{"formula": "amorphous Al₄₀O₆₀", "case": "point defect Fe_Al, mean over sites", "xc": "HSE06", "remark": "this method missed its lab check; a learned potential made the glass", "unrelaxed charge transition level from E_VBM, -2 → -1 in the -2 geometry [eV]": 3.85, "vertical defect level below E_c, charge state -2 to -1 [eV]": 1.65}